According to r²SCAN, tetragonal samarium vanadate in I4_1/amd, tetragonal has a volume of the unit cell of 337.4 Å³ and a number of atoms in the cell of 24.
At the r²SCAN level, MgPd3Sn4Sr2 in P-4m2, tetragonal shows a volume of the unit cell of 240.3 Å³ and a number of formula units Z of 1.
According to PET-OMat-S (machine-learned potential), F6HgNi in R-3, rhombohedral has a volume of the unit cell (hexagonal axes) of 326.3 Å³ and a number of formula units Z of 3.
At the r²SCAN level, CoCu2 in P-6m2, hexagonal shows a volume of the unit cell (Z = 2) of 67.87 Å³.
At the LAK level, SrSn3S4 in R-3m shows a volume of the unit cell (hexagonal axes) of 650.8 Å³ and a number of atoms in the cell of 24.
According to GGA-PBE, Ga3P2As in Cc has a volume of the unit cell (24 atoms) of 531.5 Å³.
According to r²SCAN, 1T-lithium titanium disulfide in P-3m1, trigonal has a volume of the unit cell (4 atoms) of 65.04 Å³.
According to MACE-MPA-0 (machine-learned potential), CdInPdZn in P4mm, tetragonal has a volume of the unit cell of 74.55 Å³, a number of formula units Z of 1 and a volume per atom of 18.64 Å³.
At the LDA level, CsTlF2 in P4/mmm shows a volume of the unit cell (4 atoms) of 88.32 Å³.
According to rev-vdW-DF2, Ge2S5SbSc in P3m1, trigonal has a volume of the unit cell of 192.2 Å³, a number of atoms in the cell of 9 and a volume per atom of 21.36 Å³.
According to r²SCAN, Rb2B10O14(OH)4·H2O in P-1, triclinic has a volume of the unit cell (74 atoms) of 798.5 Å³.
According to PET-OMAD-S (machine-learned potential), NiAs-type IrSn in P63/mmc has a volume of the unit cell of 76.64 Å³ and a number of atoms in the cell of 4.
At the PET-OMat-S (machine-learned potential) level, Ac2AsLi6P3 in Cm, monoclinic shows a volume of the unit cell of 465.8 Å³, a number of formula units Z of 2 and a volume per atom of 19.41 Å³.
According to GGA-PBE, ordered In0.25Ga0.25Al0.5P in Pm, monoclinic (remark: doubtful: the cell isn't fully relaxed) has a volume of the unit cell of 177.8 Å³ and a number of atoms in the cell of 8.
At the N12 level, Co5Si in Amm2, orthorhombic shows a volume of the unit cell of 125.0 Å³ and a number of atoms in the cell of 12.
At the r2SCAN+rVV10 level, AsHgNa in P-62m, hexagonal shows a volume of the unit cell (Z = 3) of 199.5 Å³.
According to HSE, Ag4V in Fmmm, orthorhombic has a volume of the unit cell of 332.8 Å³ and a number of formula units Z of 4.
According to r2SCAN+U, Mn3O6Y2 in P-1, triclinic has a volume of the unit cell of 150.0 Å³ and a number of formula units Z of 1.
According to r²SCAN, Sc2Pt5Al in Pbam has a volume of the unit cell of 253.0 Å³, a number of formula units Z of 2 and a volume per atom of 15.81 Å³.
According to PBE0, KI in Fm-3m has a volume of the unit cell of 365.1 Å³, a number of formula units Z of 4 and a volume per atom of 45.64 Å³.
At the vdW-DF-C09 level, hexagonal yttrium orthoaluminate in P6_3/mmc, hexagonal shows a volume of the unit cell of 118.4 Å³ and a number of formula units Z of 2.
According to r2SCAN+rVV10, Ag2KS4Sb in I-42m, tetragonal has a volume of the unit cell of 393.4 Å³, a number of atoms in the cell of 16 and a volume per atom of 24.59 Å³.
At the r²SCAN level, LaNb2Ge2 in I4/mmm shows a volume of the unit cell of 209.0 Å³, a number of atoms in the cell of 10 and a volume per atom of 20.90 Å³.
At the r²SCAN level, CSbZr2 in P6_3/mmc, hexagonal shows a volume of the unit cell of 144.2 Å³ and a number of formula units Z of 2.